Simulation summary

According to r2SCAN+U, CrO5V (Pnma) has a maximum spin moment within an atomic sphere of 0.65 Bohr magnetons and an energy difference E_non-AM − EAM between the most stable non-altermagnetic and altermagnetic orders of -7.7 meV per magnetic atom.